DFT results

tetragonal Al3 Ge1 La1 [I4mm] | DFT (r2SCAN) | unit cell volume 207.3 Å³ | number of formula units Z 2
trigonal Ba1 Cd1 Mg1 P2 [P3m1] | hybrid DFT (HSE06) | cell volume (Z = 1) 126.4 Å³ | volume per atom 25.28 Å³
hexagonal Ga1 In1 S2 [P6₃mc] | r²SCAN+rVV10 | unit-cell volume 191.0 Å³ | number of formula units Z 2 | volume per atom 23.88 Å³
trigonal calcium magnesium nitride [P-3m1] | MS2 | volume of the conventional unit cell (5 atoms) 65.13 Å³
LiCd3Ta2Pd18 [I4mm] | DFT (PBEsol) | conventional cell volume (Z = 2) 725.3 Å³
orthorhombic As1 Fe1 P2 Rh3 [Pnma] | DFT (PBE) | unit cell volume 392.6 Å³ | number of formula units Z 4 | volume per atom 14.02 Å³
rhombohedral Cd1 Pb2 Sn1 Te4 [R-3m] | MACE-MPA-0 (machine-learned potential) | conventional cell volume (hexagonal axes, 24 atoms) 791.1 Å³
La2AlInO6 [R-3] | DFT (r2SCAN) | cell volume (hexagonal axes) 373.5 Å³ | number of formula units Z 3
tetragonal Al2 Mg1 O6 Zr1 [P4/mmm] | PW91 | unit cell volume (Z = 1) 97.81 Å³
triclinic potassium bicarbonate [P1] | DFT (r2SCAN) | unit cell volume (Z = 1) 77.52 Å³ | volume per atom 12.92 Å³
orthorhombic B1 Ni3 Zn2 [Immm] | DFT (r2SCAN) | volume of the unit cell (Z = 4) 253.4 Å³
triclinic Li1 Mg14 Ni4 O20 Tc1 [P-1] | r²SCAN+U | volume of the unit cell (80 atoms) 739.2 Å³
tetragonal B2 Cs1 Os2 [I4/mmm] | r²SCAN+rVV10 | volume of the unit cell 205.7 Å³ | number of formula units Z 2
rhombohedral Bi1 Ga4 S8 Sb3 [R-3m] | PET-OMat-S (machine-learned potential) | cell volume V (hexagonal axes) 1126 Å³ | number of formula units Z 3 | volume per atom 23.45 Å³
hexagonal Bi1 Co4 Ge1 [P-6m2] | SevenNet-0 (machine-learned potential) | volume of the unit cell (6 atoms) 82.06 Å³ | volume per atom 13.68 Å³
rhombohedral N3 Ta2 Ti2 [R-3m] | DFT (r2SCAN) | volume of the conventional unit cell (hexagonal axes, 21 atoms) 234.2 Å³ | volume per atom 11.15 Å³
trigonal As1 Au1 Rb2 [P3₁21] | DFT (r2SCAN) | cell volume 433.0 Å³ | number of atoms in the cell 12
rhombohedral N2 Na1 U1 [R-3m] | DFT (r2SCAN) | unit cell volume (hexagonal axes, 12 atoms) 181.1 Å³
GaSiO3 [I41/a] | DFT (r2SCAN) | volume of the conventional unit cell (160 atoms) 2520 Å³
Sc2S3 [P-3m1] | optPBE-vdW | volume of the unit cell (Z = 1) 110.7 Å³ | volume per atom 22.15 Å³
monoclinic mercury(II) metavanadate [C2/m] | r²SCAN+D4 | volume of the unit cell 726.3 Å³ | number of formula units Z 6
hexagonal Cu1 Se2 Ti6 [P-62m] | hybrid DFT (HSE06) | unit-cell volume (Z = 1) 140.1 Å³
monoclinic As5 Fe3 Ni1 Sb3 [Pm] | PET-OMat-S (machine-learned potential) | unit-cell volume (Z = 1) 210.7 Å³
LaMnPO [P4/nmm] | hybrid DFT (HSE06) | unit cell volume 148.7 Å³ | number of atoms in the cell 8
löllingite-type ruthenium diarsenide | PET-MAD-S 1.6+D3(BJ) (machine-learned potential) | unit cell volume (6 atoms) 99.86 Å³ | volume per atom 16.64 Å³
Ba3As2Sb [P-62m] | PET-OMAD-S (machine-learned potential) | volume of the unit cell (Z = 2) 445.7 Å³ | volume per atom 37.14 Å³
RbNbCl3 [P-6m2] | r²SCAN+rVV10 | cell volume V (10 atoms) 255.8 Å³
rhombohedral Au2 Cd1 Co1 Zn4 [R-3m] | PET-OMat-S (machine-learned potential) | cell volume V (hexagonal axes, 24 atoms) 376.6 Å³
hexagonal Ni1 Sn1 Te3 [P6₃/mmc] | r²SCAN+rVV10 | unit-cell volume 278.0 Å³ | number of formula units Z 2
cubic cesium lithium tungstate [F-43m] | hybrid DFT (HSE06) | unit cell volume 607.9 Å³ | number of atoms in the cell 28
TaAsP [P2/c] | PET-MAD-S 1.6 (machine-learned potential) | cell volume V (Z = 8) 408.1 Å³
cubic Cu7 O12 Sr1 [Im-3] | DFT (r2SCAN) | volume of the conventional unit cell (40 atoms) 384.3 Å³